Simulation summary

Compound  Symmetry  Functional  Remark  Total magnetic moment per formula unit [Bohr magnetons]
trigonal Fe$_2$Ga$_3$  P$\bar{3}$m1, trigonal  DFT (LDA)  other calculations of this phase find no net moment  3.30
tetragonal KMn$_2$S$_2$  I4/mmm, tetragonal  DFT (LDA)  doubtful: the result may owe much to the strain of another method's geometry; other calculations of this phase find no net moment  3.78
rhombohedral Bi$_2$Sn$_3$Te$_6$  R$\bar{3}$m, rhombohedral  r2SCAN+rVV10  -  0.00
monoclinic SrFe$_2$N$_3$  P2$_1$/c, monoclinic  DFT-r2SCAN  -  0.00
hexagonal Hf$_2$VC  P6$_3$/mmc, hexagonal  PBEsol+SOC  another spin order may be lower  1.18
tetragonal Fe$_7$Co$_3$PdNi$_3$  P4mm, tetragonal  DFT-PBEsol  another spin order may be lower  25.52
triclinic Ag$_2$VO$_2$(AsO$_4$)  P$\bar{1}$, triclinic  r2SCAN+rVV10  -  0.00
hexagonal ScMoN$_2$  P6$_3$/mmc, hexagonal  DFT-PBEsol  -  0.00
orthorhombic GaTaO$_4$  P2$_1$2$_1$2, orthorhombic  r2SCAN+rVV10  -  0.00
monoclinic K$_2$(ClO$_2$)(ClO$_4$)  P2$_1$/m, monoclinic  DFT-r2SCAN  -  0.00
MnReIr10  C2/m  revTPSS  another spin order may be lower  2.30
hexagonal La$_3$MnGaS$_7$  P6$_3$, hexagonal  DFT-r2SCAN  -  0.00
orthorhombic Li$_5$AsS$_4$Br$_2$  Amm2, orthorhombic  r2SCAN+rVV10  -  0.00
orthorhombic Ba$_2$GeSe  Cmcm, orthorhombic  r2SCAN+rVV10  -  0.00
orthorhombic CoSiPt$_4$  Cmmm, orthorhombic  AM05  another spin order may be lower  1.87
Sr3NiCu2  Cmcm  DFT-PBEsol  -  0.00
SnMn2S6  P-3m1  DFT-r2SCAN  another spin order may be lower  6.00
orthorhombic Sr$_4$Ti$_4$O$_{11}$  Amm2, orthorhombic  TPSS  -  1.79
Hf2ZrTi2Os5Ir5Al5  I-4m2  DFT-r2SCAN  -  0.00
orthorhombic ZrFeSn$_2$  Pmma, orthorhombic  DFT-r2SCAN  the magnetic order is undecided  2.69
LiAlF4  Cccm  DFT-r2SCAN  -  0.00
orthorhombic Mn$_2$FeAl$_8$  Cmcm, orthorhombic  DFT-r2SCAN  -  2.30
monoclinic RaYbF$_5$  C2/c, monoclinic  DFT-r2SCAN  -  1.00
trigonal MnPt$_2$Co  P3m1, trigonal  DFT-PBE  not the ground state  5.81